DFT results

Calculations on RbMgGaF6 (Imma) with r²SCAN yield a number of electrons in occupied 4p states per Rb atom of 6.0, a rubidium 4p band centre (filled states only, valence band top at zero) of -7.30 eV, a number of electrons in occupied 4s states per Ga atom of 0.4, a gallium 4s band centre (filled states only, valence band top at zero) of -5.43 eV, a number of electrons in occupied 4p states per Ga atom of 0.6 and a gallium 4p band centre (filled states only, valence band top at zero) of -3.32 eV.
With r²SCAN, we obtain for Pb2In2Si2O9 (#33) a number of electrons in occupied 5p states per In atom of 0.7, an indium 5p band centre (filled states only, valence band top at zero) of -3.54 eV, a number of electrons in occupied 3p states per Si atom of 0.9, a silicon 3p band centre (filled states only, valence band top at zero) of -4.42 eV, a number of electrons in occupied 2p states per O atom of 5.0 and an oxygen 2p band centre (filled states only, valence band top at zero) of -2.58 eV.